HfZr3Se8 (R-3m) | r²SCAN+rVV10 | volume of the conventional unit cell (hexagonal axes) 943.9 Å³ | number of formula units Z 3
double perovskite Ca2CrOsO6 | r²SCAN+U | volume of the conventional unit cell 223.2 Å³ | number of formula units Z 2
PdAu7 (Fm-3m) | SG4 | volume of the conventional unit cell 530.7 Å³ | number of formula units Z 4
SnSiO2F4 (Cmme) | r²SCAN+rVV10 | volume of the conventional unit cell 611.5 Å³ | number of formula units Z 4 | volume per atom 19.11 Å³
quadruple perovskite Cs4Bi2MnCl12 | r²SCAN+U+rVV10 | volume of the conventional unit cell (hexagonal axes, 57 atoms) 1775 Å³
Ti (titanium) (P6/mmm) | DFT (LDA) | volume of the conventional unit cell (3 atoms) 47.39 Å³
Co2NiSi3P6 (C2) | OFR2 | volume of the conventional unit cell (Z = 2) 394.4 Å³
In3GaAlN5 (R3m) | GFN1-xTB (tight binding) | volume of the conventional unit cell (hexagonal axes) 459.5 Å³ | number of atoms in the cell 30
SnSiP (P-3m1) | optB86b-vdW | volume of the conventional unit cell 138.2 Å³ | number of atoms in the cell 6 | volume per atom 23.04 Å³
Zr2Ti2PbSb (I4mm) | vdW-DF3-opt1 | volume of the conventional unit cell 247.9 Å³ | number of formula units Z 2 | volume per atom 20.66 Å³
Ti2Tl (I4/mmm) | rSCAN | volume of the conventional unit cell (Z = 2) 112.1 Å³
Zn2SiO4 (zinc silicate) (I-42d) | rigid-ion Morse (force field) | volume of the conventional unit cell 317.2 Å³ | number of formula units Z 4
cubic strontium chloride | PET-OMat-S (machine-learned potential) | volume of the conventional unit cell (Z = 4) 349.8 Å³
Ru4PtAl5 (P4/mmm) | DFT (LDA) | volume of the conventional unit cell 130.8 Å³ | number of formula units Z 1
O3-potassium chromium disulfide | DFT (r2SCAN) | volume of the conventional unit cell (hexagonal axes, 12 atoms) 245.0 Å³
Zr3MoN6 (Ia-3) | DFT (r2SCAN) | volume of the conventional unit cell 996.8 Å³ | number of atoms in the cell 80
SnGe2SiO8 (Pm) | rigid-ion Morse (force field) | volume of the conventional unit cell 116.7 Å³ | number of formula units Z 1 | volume per atom 9.728 Å³
Fe2PtPd3Ni2 (Pmm2) | SevenNet-l3i5 (machine-learned potential) | volume of the conventional unit cell 109.2 Å³ | number of formula units Z 1
TaMo2Si3C6 (P3m1) | DFT-PBEsol | volume of the conventional unit cell 139.8 Å³ | number of atoms in the cell 12
MgGa2S2Se2 (C2) | SevenNet-l3i5 (machine-learned potential) | volume of the conventional unit cell 344.2 Å³ | number of formula units Z 2
Cs2SnBrI3 (Immm) | r²SCAN+D3(BJ)-ATM | volume of the conventional unit cell 681.6 Å³ | number of atoms in the cell 14
PtAu3 (C2/m) | DFT (r2SCAN) | volume of the conventional unit cell 135.2 Å³ | number of atoms in the cell 8
TiMo (Cmmm) | WC | volume of the conventional unit cell (4 atoms) 62.01 Å³ | volume per atom 15.50 Å³
Al2VTe4 (Cmmm) | r²SCAN+rVV10 | volume of the conventional unit cell (14 atoms) 401.4 Å³
rock salt potassium chloride (Fm-3m) | SCAN | volume of the conventional unit cell (8 atoms) 245.5 Å³ | volume per atom 30.68 Å³
BaSrPb2O6 (P4/mmm) | DFT-PBEsol | volume of the conventional unit cell 158.0 Å³ | number of formula units Z 1
LaRu2SiP (I4mm) | optB86b-vdW | volume of the conventional unit cell 172.2 Å³ | number of formula units Z 2 | volume per atom 17.22 Å³
VZr3Se5Te3 (P3m1) | rVV10 | volume of the conventional unit cell (Z = 1) 321.7 Å³
MgGa2SnO6 (Pna21) | DFT (r2SCAN) | volume of the conventional unit cell 436.4 Å³ | number of formula units Z 4 | volume per atom 10.91 Å³
Ba2SrCaP2O (Cmcm) | DFT (r2SCAN) | volume of the conventional unit cell (Z = 4) 760.8 Å³ | volume per atom 27.17 Å³
CuRh2Al (Fm-3m) | LAK | volume of the conventional unit cell (16 atoms) 216.3 Å³
Mn4AsCl5 (P31m) | r²SCAN+U | volume of the conventional unit cell 289.4 Å³ | number of formula units Z 1